Computed values

BaAgPb₃ (I4mm, no. 107) by LDA → unit cell volume 297.3 Å³, number of formula units Z 2
YSc (P3̄m1, no. 164) by r2SCAN → unit cell volume 117.1 Å³, number of formula units Z 2
AgAl₃As₂Se₂ (P4̄m2, no. 115) by PBEsol → unit cell volume 188.0 Å³, number of formula units Z 1
Y₂InN₃ (Immm, no. 71) by PBEsol → unit cell volume (Z = 2) 165.2 Å³, volume per atom 13.77 Å³
PbGe₃Si₈ (P3m1, no. 156) by PET-OMAD-S (machine-learned potential) → unit cell volume (12 atoms) 263.7 Å³
Na5YO4 (Pbca) by HSEsol → unit cell volume 1235 Å³, number of formula units Z 8
TiRhAs (Pnma, no. 62) by r2SCAN → unit cell volume (Z = 4) 179.3 Å³
Ta2Cr2C3 (R-3m) by r2SCAN → unit cell volume (hexagonal axes, Z = 3) 232.5 Å³
Zr2Pd2Cu2GaIn (P-4m2) by r2SCAN → unit cell volume 131.4 Å³, number of formula units Z 1
Cr₃WSb₄ (P2/m, no. 10) by PBEsol → unit cell volume 157.4 Å³, number of atoms in the cell 8, volume per atom 19.68 Å³
HfTiCrSi₂ (Cmmm, no. 65) by SG4 → unit cell volume 295.6 Å³, number of atoms in the cell 20
GeSi₃O₈ (P2/m, no. 10) by rigid-ion Morse (force field) → unit cell volume 103.3 Å³, number of atoms in the cell 12, volume per atom 8.606 Å³